{"compound": "CrB-type ScGa", "method": "r²SCAN", "mass density [g/cm³]": 4.78, "E_compound − E_competing phases [meV per atom]": -35, "cohesion energy [eV/atom]": 4.12, "total DOS at the Fermi energy [per eV per atom]": 0.65}
{"compound": "VRu", "space_group": "P2/m, No. 10", "method": "r²SCAN", "shortest V–Ru distance [Å]": 2.49, "closest V–V contact distance [Å]": 2.51}
{"compound": "La₄PtCu₂Pd", "space_group": "Pmm2, No. 25", "method": "r²SCAN", "density of states within about 0.2 eV of the Fermi energy [states/eV per atom]": 0.903}
{"compound": "BiPtSbO₆", "space_group": "P3̄1c, No. 163", "system": "free holes", "method": "r2SCAN+SOC", "thermoelectric power at 900 K and a carrier density of 1e+18 cm⁻³ [μV K⁻¹]": 768, "thermoelectric power at 900 K and a carrier density of 1e+19 cm⁻³ [μV K⁻¹]": 572, "thermoelectric power at 900 K and a carrier density of 1e+20 cm⁻³ [μV K⁻¹]": 373, "thermoelectric power at 900 K and a carrier density of 1e+21 cm⁻³ [μV K⁻¹]": 175}